First-principles data

Within LAK, Ge1 Ru2 Si1 Zr1 (space group I4mm, tetragonal) is found to have a unit-cell volume of 165.2 Å³ and a number of formula units Z of 2.